Computed values

[PBEsol] (110) Cu₂CdSiS₂Te₂ surface (space group Fmm2, #42), 5.8 Å film: surface formation energy = 0.35 J m⁻²
[r²SCAN] (001) tetragonal Ru₂Sn₃ surface, a half-occupied layer of RuSn₂ termination above Ru: surface formation energy = 1.60 J m⁻²
[PBEsol] (100) ordered Sr₀.₅Ca₀.₅Si₂ surface (space group I4̄m2, #119), 8.6 Å film: surface formation energy = 0.88 J m⁻²
[r²SCAN] (101) Sc₂ZrN surface (space group Immm, #71), Sc termination above ZrN: surface formation energy = 1.77 J m⁻²
[r²SCAN+rVV10] (210) Ru₂Si surface (space group Pnma, #62): surface formation energy = 2.61 J m⁻²
[r²SCAN] Ge3Te2O12 (space group P21/c), (001) surface: surface formation energy = 1.09 J m⁻²
[r²SCAN+rVV10] (011̄8) Ge₃As₂Se₆ surface (space group R3̄m, #166), a half-occupied layer of Ge termination above Se, Ge, Se and As: surface formation energy = 0.31 J m⁻²
[r²SCAN] (100) MgPtIn surface (space group I4mm, #107), 12.1 Å film: surface formation energy = 1.20 J m⁻²
[r²SCAN] (011) FeCo₂Si₃ surface (space group P2₁2₁2₁, #19): surface formation energy = 2.07 J m⁻²
[r²SCAN] (100) Pt₇Ga₂Sn surface (space group I4/mmm, #139), 4.0 Å film: surface formation energy = 1.64 J m⁻²
[r²SCAN] (201̄) AgZn₂AuO₄ surface (space group C2/m, #12) (remark: may be polar): surface formation energy = 0.99 J m⁻²
[r²SCAN] Y2Mn3Al (space group R-3m), (0001) surface: surface formation energy = 1.46 J m⁻²
[r²SCAN] Zr3Ta2N4 (space group P63/mmc), (10-12) surface: surface formation energy = 2.29 J m⁻²
[r²SCAN] (001) Ca₃RhC₄ surface (space group C2/m, #12): surface formation energy = 0.79 J m⁻²
[r²SCAN] (101) Sc₅Ge₄ surface (space group Pnma, #62): surface formation energy = 1.27 J m⁻²
[r²SCAN+rVV10] (101) Cs₂Bi₂MnS₅ surface (space group Pnma, #62), S termination above Mn: surface formation energy = 0.48 J m⁻²
[r²SCAN] (303̄1) Li₂Pd surface (space group P6/mmm, #191): surface formation energy = 0.80 J m⁻²
[r²SCAN] (100) ordered HgSe₀.₂₅S₀.₇₅ surface (space group P4̄3m, #215): surface formation energy = 0.17 J m⁻²
[r²SCAN] (012) Mn₄OsIr₂Ga surface (space group Pmm2, #25): surface formation energy = 2.29 J m⁻²
[r²SCAN] (010) Sc₄GaO surface (space group Cmcm, #63): surface formation energy = 1.12 J m⁻²
[r²SCAN+rVV10] (0001) Na₃C₄S surface (space group P3m1, #156): surface formation energy = 0.16 J m⁻²
[r²SCAN+rVV10] Ba2Sr2AsPH2 (space group P21), (102) surface: surface formation energy = 0.64 J m⁻²
[r²SCAN] (101) In₆S₇ surface (space group P2₁/m, #11), a half-occupied layer of In termination above S: surface formation energy = 0.31 J m⁻²
[MS0] (112̄0) KZrTe₂ surface (space group R3m, #160), 8.1 Å film (remark: doubtful: it includes the strain energy of another functional's geometry): surface formation energy = 0.31 J m⁻²